| crystal | space group | functional | result |
|---|---|---|---|
| Ti<sub>5</sub>Mo<sub>4</sub>Al | P4/mmm | DFT (r2SCAN) | cell volume V (10 atoms) 158.8 Å³ |
| Ti<sub>6</sub>RuAs<sub>2</sub> | P-62m | DFT (r2SCAN) | cell volume V 144.4 Å³; number of atoms in the cell 9 |
| Co<sub>8</sub>Al | I4/mmm | DFT (r2SCAN) | cell volume V 199.4 Å³; number of formula units Z 2 |
| Ca<sub>4</sub>NAsTe | Cmcm | DFT (r2SCAN) | cell volume V (28 atoms) 689.7 Å³ |
| Ge3Si5 | P-4m2 | DFT (PBEsol) | cell volume V 167.4 Å³; number of atoms in the cell 8 |
| Th2Ni7RhP | Amm2 | DFT (r2SCAN) | cell volume V 320.8 Å³; number of formula units Z 2 |
| Zn3P2S8 | P-4n2 | B3LYP | cell volume V 600.3 Å³; number of formula units Z 2 |
| cubic Mg<sub>2</sub>Ge | - | MS2 | cell volume V 258.0 Å³; number of atoms in the cell 12; volume per atom 21.50 Å³ |
| RbVCl<sub>3</sub>F<sub>3</sub> | R3m | r²SCAN+rVV10 | cell volume V (hexagonal axes, 24 atoms) 530.2 Å³; volume per atom 22.09 Å³ |
| Rb<sub>4</sub>Y<sub>3</sub>BiO<sub>8</sub> | P6<sub>3</sub>/mmc | r²SCAN+rVV10 | cell volume V 549.1 Å³; number of atoms in the cell 32; volume per atom 17.16 Å³ |
| Mn<sub>3</sub>Co<sub>8</sub>Si<sub>5</sub> | Pm-3m | DFT (r2SCAN) | cell volume V 173.0 Å³; number of formula units Z 1 |
| Fe<sub>3</sub>Sb<sub>2</sub> | P2<sub>1</sub>/m | r²SCAN+rVV10 | cell volume V (Z = 8) 677.6 Å³; volume per atom 16.94 Å³ |
| IrY2Li3I4 | No. 166 | r²SCAN+rVV10 | cell volume V (hexagonal axes) 806.1 Å³; number of atoms in the cell 30; volume per atom 26.87 Å³ |
| Sr<sub>3</sub>LaP<sub>3</sub> | Cc | DFT (r2SCAN) | cell volume V 784.8 Å³; number of formula units Z 4; volume per atom 28.03 Å³ |
| TaAlGe | I4mm | PBEsol+SOC | cell volume V 95.94 Å³; number of formula units Z 2 |
| Y2Ta3Si4 | P21/c | DFT (r2SCAN) | cell volume V (Z = 2) 319.7 Å³; volume per atom 17.76 Å³ |